{"compound": "tetragonal BCrRe", "space_group": "P4/mbm, No. 127", "method": "r2SCAN meta-GGA", "density ρ [g/cm3]": 13.15, "E_compound − E_competing phases [meV atom⁻¹]": -3, "E_coh [eV atom⁻¹]": 6.03, "D(E_F) [per eV per atom]": 0.74}
{"compound": "trigonal C6GeHfSi4", "space_group": "P3m1, No. 156", "system": "superlattice period 2 + 2", "method": "DFT (PBE)", "density ρ [g/cm3]": 5.143, "average distance from each atom to its closest neighbor [Å]": 1.928, "a-axis lattice constant [Å]": 3.193, "c-axis lattice parameter [Å]": 31.85, "mean interatomic distance between germanium and its 4 nearest neighbouring atoms [Å]": 1.983, "mean interatomic distance between hafnium and its 4 nearest neighbouring atoms [Å]": 2.122}
{"compound": "orthorhombic Ag2O4S", "space_group": "Fddd, No. 70", "method": "r²SCAN+rVV10", "density ρ [g/cm3]": 5.71, "E_coh [eV atom⁻¹]": 3.99, "measured": "density = 5.45 g/cm³ (orthorhombic, 302.4 K)"}
{"compound": "LiCo2O4", "space_group": "Imma", "method": "r²SCAN+U", "density ρ [g/cm3]": 4.86}
{"compound": "monoclinic HMn2O4", "space_group": "P21/m, No. 11", "method": "r²SCAN+rVV10", "density ρ [g/cm3]": 4.54, "E_coh [eV atom⁻¹]": 4.82}
{"compound": "hexagonal BaNNa", "space_group": "P-62m, No. 189", "method": "r2SCAN meta-GGA", "density ρ [g/cm3]": 5.05, "E_compound − E_competing phases [meV atom⁻¹]": 257, "E_coh [eV atom⁻¹]": 2.79}
{"compound": "rhombohedral Bi2CaS2Te2", "space_group": "R-3m, No. 166", "method": "rev-vdW-DF2", "density ρ [g/cm3]": 6.31, "E_compound − E_competing phases [meV atom⁻¹]": 20}
{"compound": "monoclinic BaCrF5", "space_group": "C2/c, No. 15", "method": "r²SCAN+rVV10", "density ρ [g/cm3]": 4.70, "E_coh [eV atom⁻¹]": 5.12}